1. HfGeO$_{4}$ (C2/m): vdW-DF3-opt2 calculated direct band gap 3.759 eV
2. Mg$_{2}$SnSiO$_{6}$ (R3): CAM-B3LYP calculated band-gap energy 8.63 eV
3. cubic Al(100)/trigonal SrMg$_{2}$N$_{2}$(10$\bar{1}$1) stack: r²SCAN+rVV10 (remark: this method failed a lab check: work of separation) ideal work of separation (W$_{sep}$) 1.10 J m-2
4. KBiSe$_{2}$ (R3m): r2SCAN meta-GGA minimum optical phonon frequency ω$_{min}$ at the Γ point (imaginary modes negative) 57.22 cm-1, mean clamped-ion dielectric constant 8.124, orientationally averaged refractive index in the long-wavelength limit 2.850
5. hexagonal YFeO$_{3}$ (P6$_{3}$cm): HSE06 hybrid DFT calculated minimum direct band gap 3.06 eV; vs lab value: YFeO3 (Pnma): band gap = 2.6 eV (n-type electrode)
6. CdZnTe$_{2}$ (P$\bar{4}$m2), Cd antisite on the Zn site, under the most favorable growth conditions for the defect: r²SCAN+rVV10 with HSE06 band edges formation energy ΔE$_{f}$ with the Fermi level at the center of the bandgap -0.01 eV
7. BaB2S4 (Cc): r²SCANh, of the electrons alone, at long wavelengths n$_{max}$ − n$_{min}$ 0.150, n 2.098
8. TaRu$_{2}$P (Cmcm): r2SCAN meta-GGA N(E$_{F}$) with SOC 0.37 per eV per atom, binding energy per atom relative to free atoms (SOC included) 6.39 eV atom⁻¹